Computed values

Compound; Theory; Result
Ni₂Ge/SiGe(110) Schottky contact; r²SCAN; interfacial energy 0.503 J m-2
NbRh₃/ZnTe(110) Schottky contact; r²SCAN; interfacial energy 1.28 J m-2
Au₂Pb/β-Ga₂O₃(100) Schottky contact; r²SCAN; interfacial energy 0.92 J m-2
V3Si on ZnO(10-10); r²SCAN; interfacial energy 1.09 J m-2
Ni₂Ge/GaAs(110) Schottky contact; r²SCAN; interfacial energy 1.03 J m-2
LaH₂/Si(100) Schottky contact; r²SCAN; interfacial energy -0.02 J m-2
ScP/ZnO(0001) Schottky contact; r²SCAN; interfacial energy -2.49 J m-2
Tl/GaAs(110) Schottky contact; r²SCAN; interfacial energy 0.692 J m-2
ZrAg on Si(001); r²SCAN; interfacial energy -0.97 J m-2
Y on GaN(000-1); r²SCAN; interfacial energy -3.32 J m-2
ZrN/ZnO(10-10) Schottky contact; r²SCAN; interfacial energy -1.30 J m-2
Sn/GaP(110) Schottky contact; r²SCAN; interfacial energy 0.60 J m-2
Hf₂Ga/BeTe(001) Schottky contact; r²SCAN; interfacial energy 0.44 J m-2
Er₃Si₅/AlSb(110) Schottky contact; r²SCAN; interfacial energy -0.10 J m-2
In on AlP(001); r²SCAN; interfacial energy 0.448 J m-2
Nb₂Se₃/Si(100) Schottky contact; r²SCAN; interfacial energy 2.84 J m-2
ScAu/AlGaSb₂(001) Schottky contact; r²SCAN; interfacial energy 0.30 J m-2
MoIr/Ge(100) Schottky contact; r²SCAN; interfacial energy 1.04 J m-2
Mo₂B/Ga₂AsP(001) Schottky contact; r²SCAN; interfacial energy 1.07 J m-2
Ca/ZnO(0001) Schottky contact; r²SCAN; interfacial energy -7.99 J m-2
ScPd₃/Ge(110) Schottky contact; r²SCAN; interfacial energy 0.24 J m-2
Au/Co interface; r²SCAN; "interfacial energy 0.851 J m-2; work of separation W_sep 2.425 J m-2"
Y₃Si₅/Si(100) Schottky contact, with In segregation; r²SCAN; interfacial energy 1.10 J m-2
MoRh₃/ZnSe(001) Schottky contact; r²SCAN; interfacial energy 1.49 J m-2
AuAl2 on Si(001); r²SCAN; interfacial energy 1.16 J m-2
Ni₃Si/BeTe(110) Schottky contact; r²SCAN; interfacial energy 1.62 J m-2
CaAl₂/4H-SiC(000-1) Schottky contact; r²SCAN; interfacial energy 1.38 J m-2
Hf₂Au/BAs(001) Schottky contact; r²SCAN; interfacial energy 0.63 J m-2
PtSn₂/BP(110) Schottky contact; r²SCAN; interfacial energy 1.39 J m-2
PtSn/Si(111) Schottky contact; r²SCAN; interfacial energy 0.23 J m-2
ZrVSi/4H-SiC(0001) Schottky contact; r²SCAN; interfacial energy 1.85 J m-2
LaZn/AlGaN₂(000-1) Schottky contact; r²SCAN; interfacial energy -0.06 J m-2